SrAs₂O₆ (P3̄1m), molybdenum dopant on an arsenic site; DFT-HSE06; transition level ε(0/+) measured from the VBM 2.75 eV; transition level ε(0/+) measured down from the CBM 2.84 eV
DyRbO₂ (R3̄m), nitrogen dopant on an oxygen site; DFT-HSE06 (remark: 4f levels left out); transition level ε(-/0) measured from the VBM 2.42 eV; transition level ε(-/0) measured down from the CBM 2.66 eV
Na3Ag3W2O6F6 (R-3), O on F's site; DFT-HSE06 (remark: further charges may be stable); transition level ε(-/0) measured from the VBM 0.89 eV; transition level ε(-/0) measured down from the CBM 3.13 eV
BaSi₂O₅ (Pnma), hydrogen interstitial defect; DD-RSH-CAM; transition level ε(-/+) measured from the VBM 6.36 eV; transition level ε(-/+) measured down from the CBM 2.78 eV
CuLuSrS₃ (Cmcm), antisite copper on the lutetium sublattice; DFT-HSE06 (remark: further charges may be stable); transition level ε(2-/-) measured from the VBM 0.67 eV; transition level ε(2-/-) measured down from the CBM 1.60 eV
B₂AsP (P4̄m2), arsenic monovacancy; DFT-HSE06 (remark: further charges may be stable); transition level ε(0/+) measured from the VBM 0.92 eV; transition level ε(0/+) measured down from the CBM 0.88 eV; transition level ε(-/0) measured from the VBM 1.68 eV; transition level ε(-/0) measured down from the CBM 0.13 eV
WSb2O6 (P-1), Sn on Sb's site, site 2i at 0.38 0.92 0.33; r2SCAN with HSE06 band edges; transition level ε(0/+) measured from the VBM 1.18 eV; transition level ε(0/+) measured down from the CBM 1.27 eV; transition level ε(-/0) measured from the VBM 1.21 eV; transition level ε(-/0) measured down from the CBM 1.23 eV
Al₂Se₃ (Cc), fluorine dopant on a selenium site, site at 0.2 0.09 0.63, multiplicity 4, Wyckoff letter a; DFT-HSE06; transition level ε(-/+) measured from the VBM 1.88 eV; transition level ε(-/+) measured down from the CBM 1.01 eV
anatase TiO2 (I41/amd), Mg on Ti's site next to Nb on Ti's site; DFT-r2SCAN (remark: the host may rearrange around Mg_Ti–Nb_Ti(+1)); transition level ε(-/+) measured from the VBM 0.23 eV
CdHgMg₂S₄ (I4̄2m), iron dopant on a magnesium site; r2SCAN with HSE06 band edges (remark: further charges may be stable); transition level ε(0/+) measured from the VBM 1.44 eV; transition level ε(0/+) measured down from the CBM 1.15 eV
CdHgMg₂Se₄ (I4̄2m), lithium dopant on a magnesium site; DFT-HSE06; transition level ε(-/+) measured from the VBM 0.42 eV; transition level ε(-/+) measured down from the CBM 1.56 eV
h-BN, carbon dopant on a nitrogen site; DFT-HSE06 (remark: The perfect crystal gains by a distortion that a defect or a carrier set off in another calculation, so it is probably unstable at 0 K, and these numbers are for the undistorted form); transition level ε(-/0) measured from the VBM 2.43 eV; transition level ε(-/0) measured down from the CBM 2.44 eV
ZnMgTe₂ (I4̄2d), hydrogen interstitial defect; r2SCAN+rVV10 with HSE06 band edges; transition level ε(-/+) measured from the VBM 1.15 eV; transition level ε(-/+) measured down from the CBM 1.64 eV
In₄As₃P (P4̄3m), carbon dopant on a phosphorus site; r2SCAN+rVV10 with HSE06 band edges; transition level ε(-/0) measured from the VBM 0.03 eV; transition level ε(-/0) measured down from the CBM 0.62 eV
yttrium aluminium monoclinic (Al₂Y₄O₉), native yttrium interstitial; r2SCAN with HSE06 band edges; transition level ε(-/0) measured from the VBM 5.66 eV; transition level ε(-/0) measured down from the CBM 0.47 eV
monoclinic RbTaO3 (C2/m), V on Ta's site, site 4i at 0.26 0 0.7; DD-RSH-CAM; transition level ε(0/+) measured from the VBM 2.44 eV; transition level ε(0/+) measured down from the CBM 4.56 eV; transition level ε(-/0) measured from the VBM 2.84 eV; transition level ε(-/0) measured down from the CBM 4.15 eV
c-Si, tin on a lattice site complexed with a nickel interstitial defect; DFT-r2SCAN (remark: Sn_Si–Ni_i(0) is lower with its parts further apart); transition level ε(0/+) measured from the VBM -0.06 eV
Ta₂O₅ (Cm), oxygen monovacancy, site at 0.32 0 0.16, multiplicity 2, Wyckoff letter a; r2SCAN with HSE06 band edges (remark: further charges may be stable); transition level ε(0/2+) measured from the VBM 3.82 eV; transition level ε(0/2+) measured down from the CBM 0.82 eV
CaMgSe2 (R-3m), Al on Mg's site; r2SCAN with HSE06 band edges; transition level ε(0/+) measured from the VBM 2.54 eV; transition level ε(0/+) measured down from the CBM 0.83 eV; transition level ε(-/0) measured from the VBM 2.89 eV; transition level ε(-/0) measured down from the CBM 0.48 eV
melt-quenched amorphous O₆₀Sc₄₀, magnesium dopant on a scandium site, site-to-site average; DFT-r2SCAN (remark: the same calculation in HSE06 failed its lab check; a learned potential made the glass); transition level ε(-/0) measured from the VBM 0.24 eV
Zn₂YLaAs₂O₂ (P4mm), hydrogen interstitial defect; r2SCAN with HSE06 band edges; transition level ε(-/+) measured from the VBM 0.69 eV; transition level ε(-/+) measured down from the CBM 0.88 eV
PtS₂ (R3̄m), lithium interstitial defect; DFT-HSE06 (remark: further charges may be stable); transition level ε(0/+) measured from the VBM 2.00 eV; transition level ε(0/+) measured down from the CBM 0.07 eV
GaF₃ (R3̄c), native gallium interstitial; r2SCAN with HSE06 band edges (remark: further charges may be stable); transition level ε(+/3+) measured from the VBM 5.40 eV; transition level ε(+/3+) measured down from the CBM 2.35 eV
Al₂InSb₃ (Cc), oxygen dopant on an antimony site, site at 0.13 0.09 0.39, multiplicity 4, Wyckoff letter a; r2SCAN+rVV10 with HSE06 band edges (remark: further charges may be stable); transition level ε(-/+) measured from the VBM 0.38 eV; transition level ε(-/+) measured down from the CBM 1.23 eV; transition level ε(3-/-) measured from the VBM 1.50 eV; transition level ε(3-/-) measured down from the CBM 0.12 eV